Calculations on tetragonal Nb₅Mo₄Ru (P4/mmm, No. 123) with DFT (r2SCAN) yield a plasma frequency ω_p of 5.85 eV, a √⟨v_F²⟩ of 6.69 ×10⁵ m/s, an interconnect figure of merit ρλ of 10.3 ×10⁻¹⁶ Ω m², a smallest principal plasma frequency of 4.76 eV, a max. plasma freq. of 6.33 eV and a ρ_0λ along the best axis of 8.85 ×10⁻¹⁶ Ω m².

With HSE06 + SOC, we obtain for rhombohedral Ag₃SF (R3, No. 146) an undoped conductivity σ divided by scattering time τ at 900 K of 0.0013 ×10¹⁸ per Ω m s.

With hybrid DFT (HSE06), we obtain for antisite Te on the Ge sublattice in trigonal SrGeTeO₆ (P312, No. 149) (remark: further charges may be stable) a charge-state transition level (+1/+2) referenced to the VBM of 3.12 eV, a charge-state transition level (+1/+2) under the CBM of 2.01 eV, a charge-state transition level (0/+1) referenced to the VBM of 3.19 eV and a charge-state transition level (0/+1) under the CBM of 1.94 eV.

With DFT (r2SCAN), we obtain for rhombohedral Li₂Ni₂Si (R3̄m, No. 166) an atomic volume of 11 Å^3/atom.

With DFT (r2SCAN), we obtain for Ba2Al2Ge2P (C2/m) a V_zz(P) of 5.14 ×10²¹ V/m² and a η of the EFG at P of 0.20.

With r2SCAN with HSE06 band edges, we obtain for Ga-site Cr in monoclinic Ca₃Ga₂P₄ (C2/c, No. 15) a no. of unpaired electrons for defect charge +1 of 2, a no. of unpaired electrons for defect charge 0 of 3, a no. of unpaired electrons for defect charge -1 of 4 and a no. of unpaired electrons for defect charge -2 of 5.

With r2SCAN+rVV10, we obtain for Cu(111) on Hf-terminated SrHfO₃(101) (orthorhombic perovskite type) (remark: this method failed a lab check: a work of adhesion's change between two substrates) a work of separation W_sep of 1.23 J/m2, a work of adhesion (limited to the metal's work of cohesion) of 1.23 J/m2 and an equilibrium contact angle of 110 degrees.

With DFT (r2SCAN), we obtain for triclinic La₂Si₂O₇ (P1, No. 1) an averaged La self-IFC of 197 N/m, an averaged Si self-IFC of 710 N/m and an averaged O self-IFC of 275 N/m.

Calculations on C4H6CuO6 (P21/c) with r2SCAN+rVV10 yield a pressure derivative of the band gap of -84.8 meV/GPa, a calculated band-gap deformation potential dE_g/d ln V of 1.17 eV, a calculated volume deformation potential of the minimum direct band gap of 1.21 eV, a volume scaling exponent of the magnetic moment of 0.02 and a bulk modulus under hydrostatic loading of 13.8 GPa.

With EAM (force field), we obtain for monoclinic Pt₂AuCu₂Pd₃ (C2/m, No. 12) (uniaxial [010] strain of +3.6%, laterally clamped) a strain energy of 13.16 meV atom⁻¹ and a uniaxial stress (+ tensile, − compressive) of 7.776 GPa.

With r2SCAN with HSE06 band edges, we obtain for interstitial Mg in Bi6MgO8(SO4)2 (C2) (in the growth that favours it most) (remark: further charges may be stable) a ΔE_f(q = +2) with the Fermi energy at the VBM of -2.29 eV and a ΔE_f(q = 0) with the Fermi energy at the VBM of 3.62 eV.

Calculations on Hf-site Mg neighboring Hf-site Y in baddeleyite-type HfO₂ with PBE0 (remark: the host may rearrange around Mg_Hf–Y_Hf(+2); the host may rearrange around Mg_Hf–Y_Hf(+1)) yield a charge-state transition level (+1/+2) referenced to the VBM of 0.52 eV.

With r2SCAN with HSE06 band edges, we obtain for the Nd vacancy in β-RbNdMo₂O₈ (under the most favorable growth conditions for the defect) (remark: further charges may be stable) a formation energy ΔE_f with the Fermi level at the center of the bandgap of 4.71 eV.

Calculations on non-crystalline Ge₈Si₃₇Se₅₅ (at.%) with DFT (r2SCAN) (remark: a learned potential made the glass) yield an ε(0) of 8.544.

Calculations on monoclinic Y₄AsTe₂Se (P2/m, No. 10) with r2SCAN+rVV10 yield a width of the photon-energy range with hyperbolic dispersion of 0.52 eV and a mean imaginary dielectric constant ε₂ due to interband transitions at wavelengths of 800 to 2500 nm of 16.

Calculations on tetragonal Ag₅CoF₈ (I4̄, No. 82) with r2SCAN+U yield an effective density of states for holes at room temperature of 1.6e+20 per cm³, a splitting between the top valence band and the next same-spin band of 0.13 eV and an energy separation between the spin-up and spin-down valence-band maxima of 0.05 eV.

Calculations on a-Ni₆₁Si₃₉ (at.%) with DFT (r2SCAN) (remark: a learned potential made the glass) yield a harmonic c_V at 500 K of 0.509 J g⁻¹ K⁻¹ and a harmonic c_V at 600 K of 0.516 J g⁻¹ K⁻¹.

Calculations on monoclinic Sr₃Ag₂Sn₇ (P2/m, No. 10) with DFT (r2SCAN) yield a N_4d(E_F) of Sr in states/(eV·Sr atom) of 0.29, a N_4d(E_F) of Ag in states/(eV·Ag atom) of 0.057, a N_5s(E_F) of Sn in states/(eV·Sn atom) of 0.055 and a N_5p(E_F) of Sn in states/(eV·Sn atom) of 0.35.

With HSE06 + SOC, we obtain for Be2SnSiAs4 (I-4) an undoped conductivity σ divided by scattering time τ at 600 K of 2.1e-05 ×10¹⁸ per Ω m s and an undoped conductivity σ divided by scattering time τ at 900 K of 0.0023 ×10¹⁸ per Ω m s.

With DFT (r2SCAN), we obtain for cubic Sr₂ScAuS₆ (Fm3̄m, No. 225) a DOS near E_F (about ±0.2 eV) of 0.535 states/eV per atom.

Calculations on rhombohedral Ta₄MoSe₉S (R3m, No. 160) with hybrid DFT (HSE06) yield a highest Ta on-site moment magnitude within atom-centered spheres of 0.42 μB.

With BSE on r2SCAN, we obtain for orthorhombic (NO)(BF₄) (P2₁2₁2₁, No. 19) (element: N) a BSE depth of the lowest-energy N K-edge XAS peak below the CBM of 8.8 eV and a X-ray linear dichroism (XLD) at the nitrogen K edge of 22.64 Mb.

With HSE06 + SOC, we obtain for negative charge carriers (e⁻) in orthorhombic Sc₄O₄Se₃ (Amm2, No. 38) a peak relaxation-time-normalized power factor at 600 K of 54 ×10¹⁰ W/(m K² s) and a peak relaxation-time-normalized power factor at 900 K of 77 ×10¹⁰ W/(m K² s).

With r2SCAN + SOC, we obtain for p-type carriers in monoclinic CaTiGeO₅ (C2/c, No. 15) an absolute Seebeck coefficient S(T = 900 K) at doping level N = 1e+18 cm⁻³ of 840 μV K⁻¹, an absolute Seebeck coefficient S(T = 900 K) at doping level N = 1e+19 cm⁻³ of 642 μV K⁻¹, an absolute Seebeck coefficient S(T = 900 K) at doping level N = 1e+20 cm⁻³ of 444 μV K⁻¹ and an absolute Seebeck coefficient S(T = 900 K) at doping level N = 1e+21 cm⁻³ of 246 μV K⁻¹.

Calculations on Cu₃Se₂ in contact with AlGaSb₂(110) with r2SCAN with HSE06 band edges (remark: this method failed its lab check) yield a Schottky barrier Φ_n of 0.40 eV and a Schottky barrier Φ_p of 0.45 eV.

Calculations on triclinic AgTiF₆ (P1̄, No. 2) with DFT (r2SCAN) yield a modulus of rigidity of 14 GPa and a Young's modulus of 35 GPa.

Calculations on monoclinic Cs₂Hg₃I₈ (Cm, No. 8) with r2SCAN+rVV10 and r2SCAN yield an elastic stiffness constant C46 of -2.5 GPa.

With DFT (PBEsol), we obtain for triclinic NbMoCo₅Pt (P1, No. 1) a DOS near E_F (about ±0.4 eV) of 0.848 states/eV per atom, a spin polarization around the Fermi energy of -8.79 % and a maximum local spin moment of 0.530 μB.

Calculations on tetragonal Ni₂Rh₅ (I4/mmm, No. 139) with DFT (r2SCAN) yield a spontaneous magnetization of 0.39 T and a spin polarisation at the Fermi level of -13 %.

With DFT (r2SCAN), we obtain for tetragonal Ti₅WIn₂ (I4/mmm, No. 139) a bulk modulus K of 128 GPa.

With PET-OMat-S (machine-learned potential), we obtain for rhombohedral ordered Sc₀.₂Ga₀.₄Al₀.₄N (R3m, No. 160) ((0001) in-plane biaxial strain of +0.5%) a wavenumber of the lowest-lying optical phonon at the Brillouin zone centre (negative if imaginary) of 74.97 cm-1.

Calculations on monoclinic MnPd₂Te₃ (P2₁/m, No. 11) with r2SCAN+rVV10 yield a formation energy per atom of -0.3 eV/atom.